Task: estimate the r²SCAN+D3(BJ) result for neutral Te on the S site (Te<sub>S</sub>) (site 6 of 7) in ordered MoVS<sub>3.5</sub>Te<sub>0.5</sub> (space group P3m1) (supercell size: 36 atoms).
Answer: spin polarisation near the Fermi level -36.28 %, net spin moment of the cell 5.567 μB and largest spin moment on one atom 0.970 μB

Q: What does r²SCAN+rVV10 give for Pb<sub>3</sub>Ni<sub>2</sub>O<sub>5</sub> (space group Cmmm) (remark: doubtful)?
A: The spin polarisation near the Fermi level is -35.09 %.